Simulation summary

Al2InAg3Se6 in I-4, #82 by HSE06+D3 -> unit cell volume (48 atoms) 1187 Å³
MgSrTe2 in P4/mmm, #123 by r2SCAN -> unit cell volume 131.0 Å³, number of atoms in the cell 4
Mo2WTiSi8 in I-4m2, #119 by PBEsol -> unit cell volume 323.5 Å³, number of atoms in the cell 24
In3Fe2 in P-3m1, #164 by PBEsol -> unit cell volume (5 atoms) 91.31 Å³